Simulation summary

Q: What does r²SCAN+rVV10 give for trigonal Cm2GeBr2 in P-3m1?
A: The cell volume V (5 atoms) is 151.6 Å³ and the volume per atom is 30.33 Å³.

Q: What does optB88-vdW give for monoclinic Ni2BaAs2 in C2/m?
A: The conventional cell volume (Z = 2) is 206.5 Å³.